Calculated properties

Q: What does DFT-LDA give for SiGe [I-4m2]?
A: The volume of the unit cell is 65.37 Å³, the number of formula units Z is 2 and the volume per atom is 16.34 Å³.

Task: estimate the SevenNet-l3i5 (machine-learned potential) result for LiSr3TaO6 [R-3c].
Answer: volume of the unit cell (hexagonal axes) 959.2 Å³ and number of formula units Z 6

Q: What does PET-MAD-S 1.6 (machine-learned potential) give for Pt6In8Si [R-3]?
A: The volume of the unit cell (hexagonal axes) is 878.8 Å³ and the number of atoms in the cell is 45.

Q: What does r2SCANh give for InTh3N5 [P4/ncc]?
A: The volume of the unit cell (Z = 4) is 590.4 Å³.

Task: estimate the DFT (PBEsol) result for NiIn2 [Fm-3m].
Answer: volume of the unit cell 230.2 Å³, number of atoms in the cell 12 and volume per atom 19.19 Å³

Task: estimate the DFT (r2SCAN) result for BaIrSi3 [I4mm].
Answer: volume of the unit cell (Z = 2) 193.9 Å³

Task: estimate the DFT (r2SCAN) result for Pd3PtSe4 [P42/m].
Answer: volume of the unit cell 321.9 Å³, number of atoms in the cell 16 and volume per atom 20.12 Å³

Task: estimate the DFT (r2SCAN) result for LaY(BO3)2 [R-3].
Answer: volume of the unit cell (hexagonal axes, Z = 3) 386.4 Å³

Q: What does DFT (PBEsol) give for In2MnSnTe4 [I-42m]?
A: The volume of the unit cell (16 atoms) is 466.1 Å³ and the volume per atom is 29.13 Å³.

Task: estimate the DFT (r2SCAN) result for Ca2Rh3Zn [R-3m].
Answer: volume of the unit cell (hexagonal axes, 18 atoms) 317.3 Å³ and volume per atom 17.63 Å³

Q: What does DFT (r2SCAN) give for spinel LiTi2O4 [Fd-3m]?
A: The volume of the unit cell is 590.2 Å³ and the number of formula units Z is 8.

Q: What does EAM (force field) give for Co2NiPtCu6 [Pm]?
A: The volume of the unit cell (Z = 1) is 116.1 Å³.

Q: What does PBE+D3(BJ) give for InGaP2 [P3m1]?
A: The volume of the unit cell is 92.04 Å³, the number of formula units Z is 1 and the volume per atom is 23.01 Å³.

Q: What does DFT (r2SCAN) give for A15 elemental iron [Pm-3n]?
A: The volume of the unit cell is 95.94 Å³ and the number of atoms in the cell is 8.

Task: estimate the DFT (r2SCAN) result for NaLi3Cl4 [Pm-3m].
Answer: volume of the unit cell (8 atoms) 144.7 Å³

Task: estimate the AM05 result for Nb3Ru [Fm-3m].
Answer: volume of the unit cell 261.6 Å³ and number of atoms in the cell 16